Simulation summary

Task: estimate the DFT-r2SCAN result for TiMoN2 (titanium molybdenum nitride) (space group P-6m2, no. 187).
Answer: crystallographic density D_x 7.35 g/cm³, crystal binding energy relative to isolated atoms 6.05 eV atom⁻¹ and total DOS at the Fermi energy 0.443 per eV per atom

Q: What does rVV10 give for Se2 Sn3 Te4 (space group P-3m1, no. 164)?
A: The crystallographic density D_x is 6.213 g/cm³, the nearest-neighbor distance averaged over all atoms is 3.027 angstrom, the lattice parameter a is 4.322 angstrom, the c-axis length is 16.93 angstrom and the average distance from the Sn site to its 6 nearest neighbors is 3.035 angstrom.

Measurements on Nd(OH)3 (P63/m) find a density of 4.88 g/cm³.
Task: estimate the r2SCAN+rVV10 result for hexagonal Nd(OH)3.
Answer: crystallographic density D_x 4.92 g/cm³ and formation energy with respect to competing phases -65 meV/atom

Task: estimate the r2SCAN+rVV10 result for Sr3Rh2Sb3 (strontium rhodium antimonide) (space group Cmcm, no. 63).
Answer: crystallographic density D_x 6.58 g/cm³, formation energy with respect to competing phases 50 meV/atom, crystal binding energy relative to isolated atoms 4.15 eV atom⁻¹ and total DOS at the Fermi energy 0.58 per eV per atom

Measurements on Cs1 Ge1 S5 Ta1 (P-1) find a density of 4.363 g/cm³ (triclinic, calculated from X-ray cell).
Q: What does DFT-r2SCAN give for Cs1 Ge1 S5 Ta1 (space group P-1, no. 2)?
A: The crystallographic density D_x is 4.12 g/cm³, the formation energy with respect to competing phases is -14 meV/atom and the crystal binding energy relative to isolated atoms is 4.41 eV atom⁻¹.

Task: estimate the DFT-r2SCAN result for YPt7Sb2 (yttrium platinum antimonide) (space group I4/mmm, no. 139).
Answer: crystallographic density D_x 15.22 g/cm³, crystal binding energy relative to isolated atoms 5.51 eV atom⁻¹ and total DOS at the Fermi energy 0.27 per eV per atom

Q: What does r2SCAN+rVV10 give for a-HfZrON (33.7 at.% Hf, 3.3 at.% Zr, 40.9 at.% O and 22 at.% N) (remark: a learned potential made the glass)?
A: The dens. is 9.595 g/cm³, the Young modulus is 166.239 GPa, the average coordination number of the cations is 6.095, the average bond length is 2.132 angstrom and the formation energy relative to the pure elements is -2.981 eV atom⁻¹.

Q: What does r2SCAN+rVV10 give for BaTiN2 (barium titanium nitride) (space group P4/nmm, no. 129)?
A: The crystallographic density D_x is 5.61 g/cm³, the formation energy with respect to competing phases is -118 meV/atom and the crystal binding energy relative to isolated atoms is 5.78 eV atom⁻¹.

Q: What does DFT-r2SCAN give for Sc4Si3 (scandium silicide) (space group I-43d, no. 220)?
A: The crystallographic density D_x is 3.19 g/cm³, the formation energy with respect to competing phases is 63 meV/atom, the crystal binding energy relative to isolated atoms is 5.07 eV atom⁻¹ and the total DOS at the Fermi energy is 0.13 per eV per atom.

Task: estimate the r2SCAN+rVV10 result for Sb3 Te5 (space group C2/m, no. 12).
Answer: crystallographic density D_x 6.36 g/cm³, formation energy with respect to competing phases 2 meV/atom and total DOS at the Fermi energy 0.01 per eV per atom

Task: estimate the DFT-r2SCAN result for Ge7 Ir8 Si1 Sr3 (space group P4mm, no. 99).
Answer: crystallographic density D_x 10.55 g/cm³, formation energy with respect to competing phases 81 meV/atom, crystal binding energy relative to isolated atoms 5.56 eV atom⁻¹ and total DOS at the Fermi energy 0.29 per eV per atom

Q: What does DFT-r2SCAN give for AlHf4N3 (aluminum hafnium nitride) (space group P63/mmc, no. 194)?
A: The crystallographic density D_x is 11.94 g/cm³, the formation energy with respect to competing phases is 21 meV/atom, the crystal binding energy relative to isolated atoms is 6.97 eV atom⁻¹ and the total DOS at the Fermi energy is 0.23 per eV per atom.